| Formula | Symmetry | Method | Remark | ΔE_mix vs. P63/m PuBr3 and P63/m LaBr3 [meV per atom] |
|---|---|---|---|---|
| La3PuBr12 | P-6 | r²SCAN | doubtful: it includes the strain energy of another functional's geometry | 2.799 |